First-principles data

At the WC level, HfTiAu2 in #99 shows a conventional cell volume (4 atoms) of 70.89 Å³ and a volume per atom of 17.72 Å³.

According to r²SCAN+rVV10, GeSb2O7 in #14 has a cell volume (80 atoms) of 859.2 Å³.

According to HSE, LaYGaSi in #38 has a volume of the conventional unit cell of 199.5 Å³ and a number of atoms in the cell of 8.

At the r²SCAN level, TiWO4 in #14 shows a volume of the unit cell (24 atoms) of 256.6 Å³ and a volume per atom of 10.69 Å³.

At the r²SCAN+U level, CuZnP4O12 in C2/c shows a cell volume of 843.8 Å³ and a number of atoms in the cell of 72.

At the GGA-PBEsol level, Fr2NbOF5 in #107 shows a volume of the unit cell of 405.6 Å³ and a number of atoms in the cell of 18.

At the HSE level, Ca9Y2O12 in #63 shows a cell volume V (Z = 4) of 1280 Å³.

According to r²SCAN, Ta2P in #194 has a cell volume of 100.6 Å³ and a number of formula units Z of 2.

At the r²SCAN level, LaCrO4Cl in #12 shows a volume of the conventional unit cell (28 atoms) of 508.5 Å³ and a volume per atom of 18.16 Å³.

At the HSE06+D3 level, NdVO4 in I41/amd shows a volume of the unit cell (24 atoms) of 339.6 Å³ and a volume per atom of 14.15 Å³.

At the r²SCAN+rVV10 level, InZrSbO6 in #150 shows a volume of the conventional unit cell of 331.3 Å³ and a number of atoms in the cell of 27.

At the GGA-PBEsol level, Zr4Ga2CN in #164 shows a cell volume (8 atoms) of 129.4 Å³.

According to r²SCAN, ScRh3B2 in #166 has a unit-cell volume (hexagonal axes) of 662.0 Å³, a number of formula units Z of 9 and a volume per atom of 12.26 Å³.

According to r²SCAN, La2Fe3Sn5 in P-1 has a volume of the conventional unit cell of 1896 Å³ and a number of atoms in the cell of 80.

According to r²SCAN+rVV10, Na4CaP2 in #166 has a unit cell volume (hexagonal axes, Z = 3) of 466.0 Å³.

According to PET-OMat-S+D3(BJ) (machine-learned potential), RbKGe2H6 in Pm has a unit cell volume (10 atoms) of 172.0 Å³ and a volume per atom of 17.20 Å³.

According to PBEsol+D3(BJ), alpha-boron suboxide has a cell volume (hexagonal axes) of 301.7 Å³, a number of atoms in the cell of 42 and a volume per atom of 7.184 Å³.

At the r²SCAN level, AgPtF6 in #63 shows a unit-cell volume of 454.1 Å³ and a number of atoms in the cell of 32.

According to r²SCAN, ZnIr2Sn2 in P-3m1 has a cell volume V of 90.41 Å³ and a number of formula units Z of 1.

According to HSE, Li2Nb4O11 in #161 has a unit cell volume (hexagonal axes, Z = 6) of 1218 Å³.

At the PET-OMAD-S+D3(BJ) (machine-learned potential) level, rhombohedral antimony tritelluride shows a cell volume (hexagonal axes, 15 atoms) of 444.3 Å³.

According to GGA-PBEsol, ZrHfS4 in #123 has a cell volume V (6 atoms) of 117.5 Å³.

At the GGA-PBE level, Ta2Ti2Si3Ge in #6 shows a cell volume V of 126.7 Å³ and a number of atoms in the cell of 8.

At the GGA-PBEsol level, CsBaSrO6I in R3 (remark: doubtful) shows a unit-cell volume (hexagonal axes) of 554.5 Å³ and a number of formula units Z of 3.

At the PET-OMAD-S (machine-learned potential) level, Mg5Au in #155 shows a unit cell volume (hexagonal axes, Z = 3) of 355.1 Å³ and a volume per atom of 19.73 Å³.

At the r²SCAN level, Fr4Pa3O10 in I4/mmm shows a unit cell volume of 666.7 Å³ and a number of formula units Z of 2.

According to HSE, Ag2CdSiSeS3 in #8 has a cell volume of 372.6 Å³ and a number of atoms in the cell of 16.

At the r²SCAN level, EuZrP2 in #166 shows a cell volume V (hexagonal axes) of 260.3 Å³ and a number of atoms in the cell of 12.

At the HSE level, CaGeTe2 in #123 shows a unit cell volume (4 atoms) of 118.7 Å³.

At the SevenNet-0 (machine-learned potential) level, Rb2YScSe2S2 in #10 shows a volume of the conventional unit cell of 225.4 Å³ and a number of formula units Z of 1.

At the DFT-LDA level, CdAl2Te4 in P-42m shows a volume of the conventional unit cell of 213.3 Å³ and a number of formula units Z of 1.

According to MACE-MPA-0 (machine-learned potential), tribasic sodium phosphate (Na3PO4) in #62 has a unit cell volume of 455.9 Å³ and a number of atoms in the cell of 32.